Simulation summary

BaZnF4 (space group Cmc21) by DFT-PBEsol → conventional cell volume (24 atoms) 354.0 Å³
orthorhombic Pb2SO (space group Pmc21) by DFT (LDA) → volume of the conventional unit cell (Z = 2) 180.8 Å³
hexagonal Ti3Pd2PtIn3 (space group P-62m) by DFT-r2SCAN → unit cell volume (9 atoms) 158.3 Å³
WMo3Se8 (space group P-6m2) by GFN1-xTB (tight binding) (remark: doubtful: it relaxed to a cell whose proportions differ from the given one's by over 8%) → unit cell volume 236.9 Å³, number of formula units Z 1, volume per atom 19.74 Å³
tetragonal AlTi2AsO8 (space group I-42d) by DFT-HSE06 → volume of the unit cell 510.2 Å³, number of formula units Z 4
tetragonal Al4P3Bi (space group I-42m) by SOGGA11 → unit cell volume (Z = 2) 362.9 Å³
monoclinic Pt7Al3 (space group C2/m) by DFT-PBEsol → unit-cell volume (Z = 2) 291.5 Å³
gamma-AlH3 by PET-OMAD-S (machine-learned potential) → volume of the conventional unit cell (24 atoms) 228.8 Å³
hexagonal BaAl2O4 (space group P63) by DFT-HSE06 → unit cell volume 832.2 Å³, number of formula units Z 8
tetragonal BaMn2SbAs (space group I4mm) by DFT-r2SCAN → cell volume V (Z = 2) 256.9 Å³
half-Heusler NiMnSb (space group F-43m) by DFT-PBE → cell volume V 206.3 Å³, number of atoms in the cell 12
tetragonal Ti2Rh (space group I4/mmm) by DFT-r2SCAN → conventional cell volume 91.26 Å³, number of formula units Z 2, volume per atom 15.21 Å³
orthorhombic Li2Al (space group Cmmm) by HISS → volume of the conventional unit cell (Z = 4) 196.4 Å³
rhombohedral SnPbCGe (space group R3m) by DFT-PBEsol → unit cell volume (hexagonal axes, 12 atoms) 265.1 Å³, volume per atom 22.09 Å³
cubic ThAu2Hg (space group Fm-3m) by DFT-r2SCAN → unit-cell volume 361.0 Å³, number of atoms in the cell 16
Mn3Ni2Zn (space group P4/mmm) by DFT-r2SCAN → cell volume 78.36 Å³, number of formula units Z 1
SrMg2Ir2 (space group I4/mmm) by DFT-r2SCAN → unit cell volume 211.5 Å³, number of atoms in the cell 10
KAuH2S2 (space group Pm) by DFT-PBEsol → cell volume 114.5 Å³, number of formula units Z 1, volume per atom 19.08 Å³
2D layered perovskite Cs3Sb2I9 by DFT-PBEsol → volume of the conventional unit cell 621.3 Å³, number of formula units Z 1
layered Li2MnO3 by PET-OMat-S (machine-learned potential) → unit-cell volume (Z = 4) 206.3 Å³, volume per atom 8.595 Å³
NiV2F12 (space group P-1) by r2SCAN+rVV10 → unit-cell volume (Z = 1) 176.5 Å³
rhombohedral DyBiO3 (space group R3c) by DFT-HSE06 → unit cell volume (hexagonal axes) 490.8 Å³, number of formula units Z 6
hexagonal Tb3Gd2Pt3 (space group P63/mcm) by PBE+U → volume of the conventional unit cell (Z = 2) 393.8 Å³
tetragonal La3Ta2N6 (space group I4/mmm) by DFT-r2SCAN → conventional cell volume 334.2 Å³, number of formula units Z 2